Within PET-OMat-S+D3(BJ) (machine-learned potential), monoclinic BaSr₂Mg₃O₆ (C2) (+3% [100]/[010] shear strain) is found to have an E(ε) − E(0) of 1.733 meV/atom and a shear stress of 1.179 GPa.
Within r2SCAN+rVV10, rhombohedral MgCd₄Te₅ (R3m) is found to have an average frequency weighted by the Mg partial VDOS of 226 cm-1, an average frequency weighted by the Cd partial VDOS of 95 cm-1 and an average frequency weighted by the Te partial VDOS of 103 cm-1.
Within r2SCAN, YScP2 (P4/mmm) is found to have an ε″ (interband, 0.5 eV) of 1.6, an ε″ (interband, 0.75 eV) of 1.0, an ε″ (interband, 1 eV) of 6.9, an ε″ (interband, 1.25 eV) of 14, an ε″ (interband, 1.5 eV) of 14 and an ε″ (interband, 2 eV) of 12.
KMoCl6 (C2/c) was studied in r2SCAN+U+rVV10, where its electron effective mass m* equals 2.20 m₀.
Within r2SCAN, orthorhombic ScFe₂BC (Cmcm) is found to have an incompressibility of 185 GPa.
monoclinic PdAl₂Cl₈ (P2₁/c) was studied in r2SCAN+rVV10, where its incompressibility equals 11 GPa.
A B monovacancy in monoclinic Pb₄O(BO₃)(PO₄) (P2₁/c) (optimal growth conditions for forming the defect) was studied in r2SCAN with HSE06 band edges, where its defect formation energy at the valence band maximum (q = -3) equals 7.58 eV.
monoclinic TlV₂Br₆ (C2/m) was studied in HSE06, where its computed band gap equals 0.91 eV.
Within r2SCAN+D3(BJ)-ATM, monoclinic Y₂Ge₂O₇ (yttrium pyrogermanate) (P2₁/m) is found to have an enthalpy of formation of -2.85 eV atom⁻¹.
Within r2SCAN, orthorhombic MnPd₁₄Zn (Amm2) is found to have a per-atom electron population of the occupied Mn(3d) states of 5.4, a mean energy of the filled manganese 3d states measured from the Fermi level of -2.96 eV, a per-atom electron population of the occupied Pd(4d) states of 9.3, a mean energy of the filled palladium 4d states measured from the Fermi level of -2.56 eV, a per-atom electron population of the occupied Zn(3d) states of 10 and a mean energy of the filled zinc 3d states measured from the Fermi level of -7.06 eV.
tetragonal MgZnSnSe₄ (I-4) was studied in r2SCAN+SOC, where its undoped Seebeck coefficient α at 900 K (scattering rate ∝ DOS) equals -894 μV K⁻¹.
monoclinic MgCu₂Ga (C2/m) was studied in optPBE-vdW, where its mean density of states in a window of roughly ±0.4 eV centred on EF equals 0.288 states/eV per atom.
Within r2SCAN+SOC, n-type carriers in rhombohedral Sn₃S₄ (R-3m) (remark: The undoped crystal's own electrons and holes change the coefficient by 10 μV/K or more up to 10²¹ per cm³ at 300 K, up to 10²¹ at 600 K and up to 10²¹ at 900 K, and the second set's often at heavier doping and lower temperature too. Those values, of which some even have their sign reversed, hang on the overlap, and on giving electrons and holes the same relaxation time. r2SCAN can close a real gap. HSE06 gives these bands no gap) is found to have a S (300 K, doping 1e+18 cm⁻³) of 13 μV K⁻¹, a S (300 K, doping 1e+19 cm⁻³) of 12 μV K⁻¹, a S (300 K, doping 1e+20 cm⁻³) of 10 μV K⁻¹ and a S (300 K, doping 1e+21 cm⁻³) of -8 μV K⁻¹.
monoclinic Ba₆Rh₂Au (C2/m) was studied in r2SCAN, where its DOS at the Fermi level equals 0.74 per eV per atom.
tetragonal PrOI (praseodymium oxyiodide) (P4/nmm) (300 K) was studied in r2SCAN+rVV10, where its cubic force at classical thermal amplitudes (% of harmonic) equals 15, its percent 4-phonon contribution to τ⁻¹ of heat-carrying phonons equals 11 and its percentage of κ_lat carried by phonon coherences equals 1.
Within r2SCAN, orthorhombic Na₂ZnSi (Cmcm) is found to have a ρλ figure of merit along the worst transport axis of 592 ×10⁻¹⁶ Ω m².